First-principles data

Q: What does DFT (r2SCAN) give for La2Pd3Si3 in Pmmn, no. 59?
A: The single-crystal elastic constant C44 is 47.6 GPa, the single-crystal elastic constant C55 is 47.7 GPa and the single-crystal elastic constant C66 is 41.2 GPa.

Task: estimate the r2SCAN+SOC result for CB electrons in Na2Cu4S3 in C2/m, no. 12 (remark: The undoped crystal's own electrons and holes change the coefficient by 10 μV/K or more up to 10¹⁸ per cm³ at 300 K, up to 10²⁰ at 600 K and up to 10²⁰ at 900 K, and the second set's often at heavier doping and lower temperature too. Those values, of which some even have their sign reversed, hang on the gap, and on giving electrons and holes the same relaxation time. r2SCAN usually makes a gap too narrow. HSE06 gives these bands a gap of 0.78 eV).
Answer: thermopower S with 1e+18 carriers/cm³ at 600 K 44 μV K⁻¹, thermopower S with 1e+19 carriers/cm³ at 600 K -33 μV K⁻¹, thermopower S with 1e+20 carriers/cm³ at 600 K -146 μV K⁻¹ and thermopower S with 1e+21 carriers/cm³ at 600 K -61 μV K⁻¹